Calculated properties

At the r²SCAN+rVV10 level, orthorhombic Cs5SbO (Immm, #71) shows an electron density of states mass of 0.25 m_e, an effective density of conduction states at 300 K of 3.1e+18 per cm³, a distance to the next conduction band of 1.19 eV, a hole mass of 0.94 m_e, a hole density of states mass of 3.8 m_e and an effective density of valence states at 300 K of 1.9e+20 per cm³.
According to r²SCAN+rVV10, monoclinic K2TbTmS4 (P2/m, #10) has an electron density of states mass of 1.1 m_e, an effective density of conduction states at 300 K of 3e+19 per cm³, a distance to the next conduction band of 0.02 eV, a hole mass of 0.85 m_e, a hole density of states mass of 1.7 m_e and an effective density of valence states at 300 K of 5.3e+19 per cm³.
According to r²SCAN+U, Ag2CuMnO4 (P2/m) has an electron density of states mass of 0.59 m_e, an effective density of conduction states at 300 K of 1.1e+19 per cm³, a distance to the next conduction band of its spin of 1.05 eV, a hole mass of 2.6 m_e, a hole density of states mass of 4.0 m_e and an effective density of valence states at 300 K of 2e+20 per cm³.
According to r²SCAN+rVV10, monoclinic Rb3PrPm2Te6 (C2/m, #12) has an electron density of states mass of 1.3 m_e, an effective density of conduction states at 300 K of 3.7e+19 per cm³, a distance to the next conduction band of 0.21 eV, a hole mass of 0.55 m_e, a hole density of states mass of 1.1 m_e and an effective density of valence states at 300 K of 2.8e+19 per cm³.
At the r²SCAN level, monoclinic Nb2FeRuSb2 (Pm, #6) shows an electron density of states mass of 0.67 m_e, an effective density of conduction states at 300 K of 1.4e+19 per cm³, a distance to the next conduction band of 0.00 eV, a hole mass of 0.94 m_e, a hole density of states mass of 1.3 m_e and an effective density of valence states at 300 K of 3.6e+19 per cm³.
At the r²SCAN+rVV10 level, hexagonal cadmium sulfide (P63mc, #186) shows an electron density of states mass of 0.16 m_e, an effective density of conduction states at 300 K of 1.6e+18 per cm³, a distance to the next conduction band of 0.79 eV, a hole mass of 1.2 m_e, a hole density of states mass of 2.1 m_e and an effective density of valence states at 300 K of 7.4e+19 per cm³. In the lab, CdS (phase not stated) shows a hole mass of 0.8 m_e (weighted average).
According to r²SCAN+rVV10, LiY(BH4)4 (P-42m) has an electron density of states mass of 5.9 m_e, an effective density of conduction states at 300 K of 3.6e+20 per cm³, a distance to the next conduction band of 0.22 eV, a hole mass of 2.2 m_e, a hole density of states mass of 2.9 m_e and an effective density of valence states at 300 K of 1.2e+20 per cm³.
At the r²SCAN+rVV10 level, orthorhombic potassium triiodomercurate (Pna21, #33) shows an electron density of states mass of 0.50 m_e, an effective density of conduction states at 300 K of 8.7e+18 per cm³, a distance to the next conduction band of 0.16 eV, a hole mass of 1.2 m_e, a hole density of states mass of 1.4 m_e and an effective density of valence states at 300 K of 4.3e+19 per cm³.